First-principles data

Within hybrid DFT (HSE06), Na2CuPdF8 [Cmmm] is found to have a magnitude of the largest Cu magnetic moment within atomic spheres of 0.80 Bohr magnetons.
SrPt3Rh4O12 [Im-3] was studied in hybrid DFT (HSE06), where its magnitude of the largest Pt magnetic moment within atomic spheres equals 0.34 Bohr magnetons.
Within hybrid DFT (HSE06), FeCmTeO₆ [P3̄1c] is found to have a largest absolute value of the integrated magnetization in a Cm atomic sphere of 6.48 Bohr magnetons and a magnitude of the largest Fe magnetic moment within atomic spheres of 4.06 Bohr magnetons.
Within hybrid DFT (HSE06), CuMoO₄-III is found to have a magnitude of the largest Cu magnetic moment within atomic spheres of 0.76 Bohr magnetons.
Within hybrid DFT (HSE06), the sodium copper zirconium fluoride NaCuZr₂F₁₁ [P1̄] is found to have a magnitude of the largest Cu magnetic moment within atomic spheres of 0.84 Bohr magnetons.
K2NiF4-type NiO₄Pr₂ was studied in hybrid DFT (HSE06) (remark: 4f moments left out), where its magnitude of the largest Ni magnetic moment within atomic spheres equals 1.62 Bohr magnetons.
Within hybrid DFT (HSE06), Mn2IrBr8 [C2/m] is found to have a magnitude of the largest Mn magnetic moment within atomic spheres of 4.48 Bohr magnetons and a magnitude of the largest Ir magnetic moment within atomic spheres of 0.50 Bohr magnetons.
Within hybrid DFT (HSE06), the silver manganese palladium oxide AgMnPdO₄ [Imma] is found to have a magnitude of the largest Mn magnetic moment within atomic spheres of 3.41 Bohr magnetons.
Within hybrid DFT (HSE06), AgNi₂O₆Te [P1] is found to have a magnitude of the largest Ni magnetic moment within atomic spheres of 1.71 Bohr magnetons, a magnitude of the largest Ag magnetic moment within atomic spheres of 0.49 Bohr magnetons and a magnitude of the largest O magnetic moment within atomic spheres of 0.15 Bohr magnetons.
Within hybrid DFT (HSE06), Br₄NaSe [P1̄] is found to have a magnitude of the largest Se magnetic moment within atomic spheres of 0.31 Bohr magnetons.
K2Co(NO2)2Cl2 [P-1] was studied in hybrid DFT (HSE06), where its magnitude of the largest Co magnetic moment within atomic spheres equals 2.62 Bohr magnetons.
Within hybrid DFT (HSE06), the potassium titanium vanadium chloride KTiVCl₆ [C2/c] is found to have a magnitude of the largest V magnetic moment within atomic spheres of 2.49 Bohr magnetons and a magnitude of the largest Ti magnetic moment within atomic spheres of 0.84 Bohr magnetons.
the sodium copper iron oxide Na₃CuFe₃O₈ [R3̄m] was studied in hybrid DFT (HSE06), where its magnitude of the largest Fe magnetic moment within atomic spheres equals 4.02 Bohr magnetons, its magnitude of the largest Cu magnetic moment within atomic spheres equals 1.06 Bohr magnetons and its magnitude of the largest O magnetic moment within atomic spheres equals 0.39 Bohr magnetons.
F₁₀OSr₂V₂ [Cmce] was studied in hybrid DFT (HSE06), where its magnitude of the largest V magnetic moment within atomic spheres equals 1.18 Bohr magnetons.
InCrSn2Cl8 [P-1] was studied in hybrid DFT (HSE06), where its magnitude of the largest Cr magnetic moment within atomic spheres equals 2.74 Bohr magnetons.
the vanadium chloride V₃Cl₈ [C2/m] was studied in hybrid DFT (HSE06), where its magnitude of the largest V magnetic moment within atomic spheres equals 2.43 Bohr magnetons.